When SrCaLaBiO6 (Pc) is calculated with an optimally tuned hybrid (PBE-based), the tuned share of exact exchange at short range is 22.0 % and the spread of the Wannier function that it's tuned on is 1.70 Å².